[HSE] CaLa4Te5 (I4/mmm): computed VBM–CBM gap = 0.00 eV
[LDA] MoReS3Se (P3m1), at 2 GPa: computed VBM–CBM gap = 0.00 eV
[HSE] Ni3Cu (P4/mmm), (110) surface plane, 7.0 Å film: computed VBM–CBM gap = 0.00 eV
[DD-r2SCANH with spin-orbit coupling] chalcopyrite zinc silicon arsenide: computed VBM–CBM gap = 1.75 eV [observed: band gap 1.7 eV (chalcopyrite, 298 K)]
[HSE] Y2CoPt (P4/mmm), on the lattice of Y2CoNi: computed VBM–CBM gap = 0.00 eV
[r2SCAN+U] CsRb2CeF6 (P21/c): computed VBM–CBM gap = 2.07 eV
[r2SCAN+D3(BJ)] Th3Se3H3IBr2 (Cm): computed VBM–CBM gap = 2.96 eV
[revTPSS] Cs3Ta2NbO9 (Cmmm): computed VBM–CBM gap = 1.63 eV
[HSE] Cu2ZnI2Cl2 (Cmm2): computed VBM–CBM gap = 3.01 eV
[rev-vdW-DF2] PtSe2O8 (C2/m): computed VBM–CBM gap = 1.70 eV
[HSE] double perovskite Ba2YReO6: computed VBM–CBM gap = 0.40 eV
[HSE06+D3(BJ)] TiTeSe2 (Pm), +2.4% uniaxial strain along [100]: computed VBM–CBM gap = 0.00 eV
[r²SCAN] calcium gallate (Cmcm): computed VBM–CBM gap = 3.27 eV
[HSE03] Ni2CuSe6 (C2/m): computed VBM–CBM gap = 0.00 eV
[HSE] NaPbScCl6 (P-31c): computed VBM–CBM gap = 4.98 eV
[r2SCAN+rVV10] Ce4PAt5 (C2/m): computed VBM–CBM gap = 0.00 eV
[r²SCAN] CdPb4Se5 (I4/mmm), -1% biaxial strain in the (110) plane: computed VBM–CBM gap = 0.56 eV
[r2SCAN+U] CaEuFeSbO6 (Pm): computed VBM–CBM gap = 0.00 eV
[HSE] Sr2Sc2O5 (C2/m), (010) surface, 8.2 Å film: computed VBM–CBM gap = 4.08 eV
[r²SCAN] boron oxide (Imm2): computed VBM–CBM gap = 7.40 eV [observed: B2O3 (α, hexagonal, P3121): band gap 9.0 eV]
[r2SCAN+rVV10] CaTeS2Br (P2_1/m): computed VBM–CBM gap = 0.00 eV
[HSE] Sr2Hf3O8 (P-1): computed VBM–CBM gap = 5.36 eV
[r²SCAN] Sr4PBiS (I4mm): computed VBM–CBM gap = 0.95 eV
[HSE] YSc2IO8 (Cmmm): computed VBM–CBM gap = 3.29 eV